Computed values

Calculations on monoclinic Hg2CdTe3 (No. 5) (+2.4% biaxial strain parallel to (001)) with DFT-PBE yield a longest center-to-vertex distance in the Hg coordination polyhedron of 2.726 Å and a perpendicular strain ε⊥ along the (001) normal of -1.323 %.